DFT results

Sc<sub>4</sub>Ge<sub>3</sub> (I-43d) / DFT-r2SCAN / reflectance at 450 nm: 44 % / reflectance at 550 nm: 49 % / reflectance at 633 nm: 48 % / reflectance at 650 nm: 49 %
YNiRh<sub>2</sub>Si<sub>2</sub> (Imma) / DFT-r2SCAN / reflectance at 450 nm: 44 % / reflectance at 550 nm: 48 % / reflectance at 633 nm: 54 % / reflectance at 650 nm: 55 %
Hf<sub>4</sub>Ni<sub>3</sub>Al<sub>16</sub> (P4/mmm) / DFT-r2SCAN / reflectance at 450 nm: 53 % / reflectance at 550 nm: 54 % / reflectance at 633 nm: 55 % / reflectance at 650 nm: 56 %
La2PdGa10 (I4/mmm) / DFT-r2SCAN / reflectance at 450 nm: 61 % / reflectance at 550 nm: 60 % / reflectance at 633 nm: 63 % / reflectance at 650 nm: 63 %